First-principles data

LiCa2AgI6 (space group R3, No. 146); AM05; volume of the unit cell (hexagonal axes) 1066 Å³; number of atoms in the cell 30
CaCu3Co4O12 (space group Immm, No. 71); r2SCAN meta-GGA; volume of the unit cell (Z = 2) 376.8 Å³
Al3AsTe2 (space group C2/m, No. 12); BEEF-vdW; volume of the unit cell 277.2 Å³; number of atoms in the cell 12
YbBiO4 (space group I41/a, No. 88); HSE06 hybrid DFT; volume of the unit cell (24 atoms) 306.2 Å³